According to Eliashberg theory (on r2SCAN's linear response, with PBEsol's spin-orbit correction), CuAl2-type Ta2Ni has a γ (r2SCAN, with SOC correction if any) of 9.83 mJ/(mol K²), a superconducting transition temperature from anisotropic Eliashberg theory in r2SCAN, including any correction for spin-orbit coupling of 1.9 K, an electron-phonon coupling constant of 0.55, an isotropic Migdal–Eliashberg critical temperature of 1.7 K, a superconducting gap variation across the Fermi surface (r2SCAN, SOC-corrected where applicable) of 44 % and a clean-limit λL (r2SCAN, SOC-corrected where applicable) of 66 nm. Measurements on it find a superconducting temperature of 0.9 K (C16).
According to Eliashberg theory (on r2SCAN's linear response, with PBEsol's spin-orbit correction), LaThN2 (R-3m) has a γ (r2SCAN, with SOC correction if any) of 4.67 mJ/(mol K²), a superconducting transition temperature from anisotropic Eliashberg theory in r2SCAN, including any correction for spin-orbit coupling of 1.5 K, an electron-phonon coupling constant of 0.475, a r2SCAN superconducting transition temperature from isotropic Eliashberg theory including any spin-orbit correction of 1.4 K, a clean-limit λL (r2SCAN, SOC-corrected where applicable) of 50 nm and a clean-limit coherence length (r2SCAN, with any SOC correction) of 465 nm.